Calculated properties

formula; space group; method; remark; result; lab value
hexagonal MnNb2N3; P63/mmc, No. 194; r2SCAN; -; "ρ 7.54 g cm⁻³; energy above the convex hull of competing phases 29 meV per atom; E_coh per atom 6.14 eV per atom; D(E_F) 0.23 per eV per atom"; -
non-crystalline In32.8W4.5O62.7; -; r2SCAN+rVV10; a learned potential made the glass; mass density 6.99 g cm⁻³; -
cubic CoIr2S4; Fd-3m, No. 227; r2SCAN; -; "ρ 7.86 g cm⁻³; energy above the convex hull of competing phases -6 meV per atom; E_coh per atom 4.89 eV per atom"; -
amorphous Si56Al44 oxynitride with 9% N; -; r2SCAN+rVV10; a learned potential made the glass; "mass density 2.646 g cm⁻³; Young's modulus 102.425 GPa; mean cation coordination number 4.140; mean bond length ⟨d⟩ 1.712 Å; energy of formation ΔE_f -2.832 eV per atom"; -
beta-NaFeO2-type ZnGeN2; -; r2SCAN; -; "ρ 6.07 g cm⁻³; energy above the convex hull of competing phases -229 meV per atom; E_coh per atom 4.07 eV per atom"; -
ZrMo2O7; P-1; r2SCAN+rVV10; -; "ρ 5.47 g cm⁻³; energy above the convex hull of competing phases 78 meV per atom; E_coh per atom 6.35 eV per atom; D(E_F) 0.11 per eV per atom"; -
amorphous Ge39Te32Se29; -; r2SCAN+rVV10; a learned potential made the glass; "mass density 4.918 g cm⁻³; Young's modulus 22.317 GPa; mean coordination number 2.757; mean bond length ⟨d⟩ 2.534 Å; energy of formation ΔE_f -0.058 eV per atom"; -
Ir5Bi; P-1; r2SCAN; -; "ρ 18.45 g cm⁻³; energy above the convex hull of competing phases 56 meV per atom; E_coh per atom 6.28 eV per atom; D(E_F) 0.82 per eV per atom"; -
NdMn6Ge6; P6/mmm; r2SCAN; -; ρ 7.78 g cm⁻³; -
Zn15Ge16SbP32; I-4; r2SCAN; -; "ρ 4.17 g cm⁻³; energy above the convex hull of competing phases 47 meV per atom; E_coh per atom 3.27 eV per atom; D(E_F) 0.15 per eV per atom"; -
tetragonal CrB; -; r2SCAN; -; "ρ 6.33 g cm⁻³; energy above the convex hull of competing phases -60 meV per atom; E_coh per atom 5.26 eV per atom; D(E_F) 0.47 per eV per atom"; density 6200 kg/m³ (tetragonal)
tetragonal Hf2Nb7V2Tc; P4/mmm, No. 123; r2SCAN; -; "ρ 9.49 g cm⁻³; E_coh per atom 6.16 eV per atom; D(E_F) 1.328 per eV per atom"; -
tetragonal Hf2Au; I4/mmm, No. 139; r2SCAN; -; "ρ 15.11 g cm⁻³; energy above the convex hull of competing phases -67 meV per atom; E_coh per atom 5.84 eV per atom; D(E_F) 0.28 per eV per atom"; -
trigonal ScTiBe2Ge2; P-3m1, No. 164; r2SCAN; -; "ρ 4.93 g cm⁻³; energy above the convex hull of competing phases 25 meV per atom; E_coh per atom 4.56 eV per atom; D(E_F) 0.38 per eV per atom"; -
hexagonal Y2HTe; P63mc, No. 186; r2SCAN+rVV10; -; "ρ 5.49 g cm⁻³; energy above the convex hull of competing phases 19 meV per atom; E_coh per atom 4.47 eV per atom; D(E_F) 0.42 per eV per atom"; -
monoclinic ordered Rb0.5Cs0.5PbAs; C2/m, No. 12; r2SCAN; -; "ρ 5.926 g cm⁻³; mean NN distance 3.116 Å; a-axis lattice constant 7.551 Å; b-axis length 4.361 Å; c 13.32 Å; β (conventional cell) 90.01 degrees"; -
tetragonal PuOs2Si2; I4/mmm, No. 139; r2SCAN; -; ρ 13.3 g cm⁻³; -
non-crystalline AsSbS (atomic ratio As:Sb:S = 29:33:38); -; r2SCAN+rVV10; a learned potential made the glass; mass density 4.44 g cm⁻³; -
Hf3VC4; Pm-3m; r2SCAN; -; "ρ 11.27 g cm⁻³; mean NN distance 2.269 Å; a-axis lattice constant 4.539 Å; average of the 6 shortest interatomic distances from the V site 2.269 Å"; -
tetragonal MnNi6Hg; P4/mmm, No. 123; PBEsol; -; "ρ 10.75 g cm⁻³; mean NN distance 2.485 Å; a-axis lattice constant 5.158 Å; c 3.526 Å; average of the 12 shortest interatomic distances from the Hg site 2.599 Å"; -
non-crystalline Al32.1Na13.1O54.8; -; r2SCAN+rVV10; a learned potential made the glass; "mass density 2.747 g cm⁻³; Young's modulus 104.622 GPa; mean cation coordination number 4.622; mean bond length ⟨d⟩ 2.002 Å; energy of formation ΔE_f -2.985 eV per atom"; -
Rh3PtH; Pm-3m; r2SCAN; -; "ρ 14.23 g cm⁻³; energy above the convex hull of competing phases 53 meV per atom; E_coh per atom 4.84 eV per atom; D(E_F) 1.40 per eV per atom"; -
NaSrMgBiSe; P4/nmm; vdW-DF3-opt2; -; "ρ 4.85 g cm⁻³; energy above the convex hull of competing phases 36 meV per atom"; -
tetragonal LiCu2PS4; I-42m, No. 121; r2SCAN; -; "ρ 3.41 g cm⁻³; energy above the convex hull of competing phases -7 meV per atom; E_coh per atom 3.69 eV per atom"; -
RbScS2; P63/mmc; r2SCAN; -; "ρ 3.314 g cm⁻³; mean NN distance 2.786 Å; a-axis lattice constant 3.851 Å; c 15.18 Å; average of the 6 shortest interatomic distances from the Rb site 3.271 Å"; -
rhombohedral Ho2SiBr2; R-3m, No. 166; r2SCAN+D4; -; "ρ 6.06 g cm⁻³; energy above the convex hull of competing phases -20 meV per atom"; -
non-crystalline Al26.9Si6.4Ba4.8Sr2O59.9; -; r2SCAN+rVV10; a learned potential made the glass; mass density 3.40 g cm⁻³; -
non-crystalline Nb11Ti11Zr9.4O68.5; -; r2SCAN+rVV10; a learned potential made the glass; mass density 4.57 g cm⁻³; -
Cd2InBi5; Cm; r2SCAN+rVV10; -; ρ 9.72 g cm⁻³; -
monoclinic GdTiMoO6; P21/m, No. 11; r2SCAN+U; -; "ρ 6.18 g cm⁻³; energy above the convex hull of competing phases 15 meV per atom"; -
rhombohedral Mg2P3I; R-3m, No. 166; r2SCAN; -; "ρ 2.24 g cm⁻³; energy above the convex hull of competing phases 151 meV per atom; E_coh per atom 3.04 eV per atom"; -
tetragonal NpPd5Al2; I4/mmm, No. 139; r2SCAN; -; ρ 10.6 g cm⁻³; -